Calculated properties

With r²SCAN, we obtain for SnRhSc (P6̄2m) a computed band gap with spin-orbit coupling of 0.00 eV.
With r²SCAN+U shifted to the HSE06 gap, we obtain for CrMgSF₅ (P1̄) a computed onset above band gap of 1.00 eV, an onset of direct absorption at 10 per μm of 3.29 eV, a direct absorption at 589 nm of 0.00 per μm and an efficiency of an ideal solar cell 0.5 μm thick by direct absorption of 4.5 %.